Simulation summary

Q: What does r²SCAN+U give for Co1 K1 O9 P3 (P-6c2, #188)?
A: The elastic shear modulus is 33.8 GPa, the modulus of elasticity in tension is 87.0 GPa, the negative ratio of transverse to axial strain is 0.29, the crystal density is 2.96 g cm⁻³, the hydrostatic bulk modulus is 68.1 GPa and the elastic anisotropy index Aᵁ is 0.08.

Task: estimate the r²SCAN+rVV10 result for rubidium mercury protactinium chloride (RbHgPaCl6) (P-31c, #163).
Answer: main component V_zz of the EFG tensor at Cl 3.61 ×10²¹ V/m², EFG asymmetry (Cl) 0.37, magnitude of e²qQ/h at the Cl site 7.13 MHz and highest zero-field quadrupole resonance frequency of the Cl nuclei 3.65 MHz

Task: estimate the r²SCAN result for intermetallic Ba3Ag9Ga2 (Immm, #71).
Answer: CIELAB lightness L* 84, CIELAB red-green coordinate a* 1, CIELAB yellow-blue coordinate b* 0.00 and CIELAB chroma 1

Task: estimate the PBEsol + SOC result for intermetallic Zr6CuBi2 (P-62m, #189).
Answer: energy below which phonons contribute half of the electrical resistivity at 77 K 12 meV

Q: What does GGA-PBEsol give for intermetallic Nb3W2Mo (P2/m, #10) ([001] axis strained uniaxially by +1.5%)?
A: The V/N is 16.5 Å³/atom.

Task: estimate the r²SCAN result for intermetallic BaPdZn6 (P4/mmm, #123).
Answer: intensity reflection coefficient at 450 nm 68 %, intensity reflection coefficient at 550 nm 72 %, intensity reflection coefficient at 633 nm 76 % and intensity reflection coefficient at 650 nm 76 %

Task: estimate the HISS result for yttrium indium carbide (YIn3C3) (P63/mmc, #194).
Answer: calculated bandgap 1.60 eV

Task: estimate the r²SCAN+rVV10 result for S4 Sb1 Ti1 (P2/m, #10).
Answer: intensity reflection coefficient at 450 nm 25 %, intensity reflection coefficient at 550 nm 27 %, intensity reflection coefficient at 633 nm 30 % and intensity reflection coefficient at 650 nm 31 %

Task: estimate the r²SCAN result for Ti4Ta2Nb2Mo (P-1).
Answer: elastic shear modulus 48.8 GPa, modulus of elasticity in tension 133 GPa, negative ratio of transverse to axial strain 0.36, crystal density 8.91 g cm⁻³, hydrostatic bulk modulus 156 GPa and elastic anisotropy index Aᵁ 0.19

Q: What does r²SCAN+rVV10 with HSE06 band edges give for substitutional vanadium on the Sn site in Ag2 Se2 Sn1 Te1 (Cmc21, #36)?
A: The charge-state transition level (0/−1) referenced to the VBM is 0.69 eV and the charge-state transition level (0/−1) under the CBM is 0.06 eV.

Task: estimate the r²SCAN+rVV10 result for Ag1 Ge1 In1 S4 (I-4, #82).
Answer: E_f -0.50 eV atom⁻¹

Q: What does HSE06 + SOC give for CB electrons in indium molybdenum oxide (In2MoO6) (P42/mnm, #136)?
A: The thermopower at 600 K for a doping level of 1e+18 cm⁻³ is -549 μV/K, the thermopower at 600 K for a doping level of 1e+19 cm⁻³ is -352 μV/K, the thermopower at 600 K for a doping level of 1e+20 cm⁻³ is -170 μV/K and the thermopower at 600 K for a doping level of 1e+21 cm⁻³ is -58 μV/K.